Simulation summary

[r2SCAN+U] Fe2O3 (space group C2/m, no. 12): unit cell volume (20 atoms) = 220.6 Å³
[r2SCAN] OSnSr (space group P3m1, no. 156): unit cell volume (Z = 4) = 254.6 Å³
[PBE] Li3Ga2 (space group R-3m): unit cell volume (hexagonal axes, Z = 3) = 228.7 Å³
[r2SCAN] HfO4Si (space group I41/amd, no. 141): unit cell volume (Z = 4) = 258.0 Å³, volume per atom = 10.75 Å³